Simulation summary

Within r2SCAN+rVV10, Cs<sub>2</sub>AgCrI<sub>6</sub> (P-3m1) is found to have a volume of the conventional unit cell (10 atoms) of 388.6 Å³.
MoRh<sub>2</sub>Zn (Pmmm) was studied in r2SCAN-L, where its volume of the conventional unit cell (4 atoms) equals 57.35 Å³ and its volume per atom equals 14.34 Å³.
Within r2SCANh, CaGeN2 (I-42d) is found to have a volume of the conventional unit cell of 209.0 Å³ and a number of atoms in the cell of 16.
K2ZrPoO6 (Fm-3m) was studied in PET-MAD-S 1.6 (machine-learned potential), where its volume of the conventional unit cell (Z = 4) equals 562.6 Å³.
La<sub>2</sub>YLi<sub>3</sub>O<sub>6</sub> (C2/m) was studied in SevenNet-l3i5 (machine-learned potential), where its volume of the conventional unit cell equals 413.4 Å³, its number of atoms in the cell equals 24 and its volume per atom equals 17.23 Å³.
NaOsO<sub>3</sub> (Pnma) was studied in AM05, where its volume of the conventional unit cell (20 atoms) equals 216.4 Å³.
Within r2SCAN+D3(BJ)-ATM+SOC, AgCuIn2Se4 (I-4) is found to have a volume of the conventional unit cell of 414.5 Å³ and a number of formula units Z of 2.
RbNa<sub>2</sub>CuS<sub>2</sub> (I4/mmm) was studied in r2SCAN+rVV10, where its volume of the conventional unit cell equals 317.5 Å³ and its number of formula units Z equals 2.
barium disulfide (Cmmm) was studied in PBE, where its volume of the conventional unit cell equals 184.9 Å³, its number of formula units Z equals 2 and its volume per atom equals 30.82 Å³.
SrGa2Ge2 (P-3m1) was studied in r²SCAN, where its volume of the conventional unit cell (Z = 1) equals 116.0 Å³ and its volume per atom equals 23.19 Å³.
8-manganese tetraphosphide (C2/c) was studied in r²SCAN, where its volume of the conventional unit cell equals 1154 Å³ and its number of formula units Z equals 16.
Within vdW-DF3-opt2, RbAgAu (P4/nmm) is found to have a volume of the conventional unit cell of 178.7 Å³ and a number of atoms in the cell of 6.
BaLaFeRuO<sub>6</sub> (P-42<sub>1</sub>m) was studied in SevenNet-0 (machine-learned potential), where its volume of the conventional unit cell equals 259.7 Å³ and its number of atoms in the cell equals 20.
Within r²SCAN, Au<sub>6</sub>Ag<sub>2</sub>Zn<sub>3</sub> (C2/m) is found to have a volume of the conventional unit cell (Z = 2) of 363.2 Å³.
Within r2SCAN+D4, Zn<sub>8</sub>P<sub>8</sub>TeSe<sub>8</sub>S<sub>15</sub> (P1) is found to have a volume of the conventional unit cell of 862.4 Å³ and a number of formula units Z of 1.
Within HSE06, Pb<sub>2</sub>Ge<sub>3</sub>C (Cm) is found to have a volume of the conventional unit cell (Z = 2) of 285.1 Å³.
Mg<sub>2</sub>GdAg (I4/mmm) was studied in MACE-MPA-0 (machine-learned potential), where its volume of the conventional unit cell (8 atoms) equals 180.5 Å³ and its volume per atom equals 22.56 Å³.
Within BEEF-vdW, CsKSr<sub>2</sub>STe<sub>2</sub> (Cm) is found to have a volume of the conventional unit cell of 596.7 Å³ and a number of formula units Z of 2.
Within RPBE, cubic trivanadium silicide is found to have a volume of the conventional unit cell of 106.1 Å³, a number of atoms in the cell of 8 and a volume per atom of 13.26 Å³.
TmHg (Pm-3m) was studied in r²SCAN, where its volume of the conventional unit cell (2 atoms) equals 50.18 Å³.
Pb<sub>2</sub>TiTaO<sub>6</sub> (P4/mmm) was studied in vdW-DF-cx, where its volume of the conventional unit cell (Z = 1) equals 128.3 Å³.
Within PBE+D3(BJ), LiHN<sub>2</sub>O<sub>6</sub> (R32) is found to have a volume of the conventional unit cell (hexagonal axes) of 283.0 Å³ and a number of atoms in the cell of 30.
Within BEEF-vdW, Ba<sub>6</sub>Ni<sub>5</sub>O<sub>15</sub> (R32) is found to have a volume of the conventional unit cell (hexagonal axes) of 1132 Å³ and a number of formula units Z of 3.
NaIn (Pm-3m) was studied in PBE, where its volume of the conventional unit cell (Z = 1) equals 54.63 Å³.
stishovite-type beryllium difluoride was studied in PBEsol, where its volume of the conventional unit cell (6 atoms) equals 45.10 Å³.
Sb<sub>4</sub>N<sub>3</sub>F<sub>3</sub> (C2/m) was studied in LDA, where its volume of the conventional unit cell (20 atoms) equals 301.6 Å³.
GdTe (P-6m2) was studied in r²SCAN, where its volume of the conventional unit cell equals 61.00 Å³, its number of formula units Z equals 1 and its volume per atom equals 30.50 Å³.
W<sub>2</sub>RhCu (I4/mmm) was studied in r²SCAN, where its volume of the conventional unit cell (Z = 2) equals 114.0 Å³.
Within r²SCAN, Sc<sub>2</sub>CS (R-3m) is found to have a volume of the conventional unit cell (hexagonal axes, 12 atoms) of 183.0 Å³.
Within r²SCAN, MnAu<sub>3</sub>Sn<sub>4</sub> (Cmce) is found to have a volume of the conventional unit cell of 718.1 Å³ and a number of atoms in the cell of 32.
Within PBEsol, MoPd3Zn2 (P4/mmm) is found to have a volume of the conventional unit cell of 84.10 Å³ and a number of atoms in the cell of 6.
anti-Ruddlesden-Popper Ba<sub>4</sub>Sb<sub>2</sub>O (I4/mmm) was studied in PBE, where its volume of the conventional unit cell equals 514.6 Å³ and its number of atoms in the cell equals 14.